Computed values

When Fe2Co2Ni3 in C2/m is calculated with r2SCAN, the Fe 3d projected DOS at the Fermi level (states/eV per Fe atom) is 0.54, the Co 3d projected DOS at the Fermi level (states/eV per Co atom) is 0.66 and the Ni 3d projected DOS at the Fermi level (states/eV per Ni atom) is 1.00.
When Bi2MgPdO6 in P2_1/c, No. 14 is calculated with r2SCAN, the root-mean-square displacement of palladium atoms along a at 298 K is 0.054 Å, the RMS atomic displacement (Pd, b axis, 298 K) is 0.057 Å, the square root of the c-axis mean-square displacement (MSD) of Pd at 298 K is 0.055 Å, the root-mean-square displacement of oxygen atoms along a at 298 K is 0.082 Å, the RMS atomic displacement (O, b axis, 298 K) is 0.082 Å and the square root of the c-axis mean-square displacement (MSD) of O at 298 K is 0.084 Å.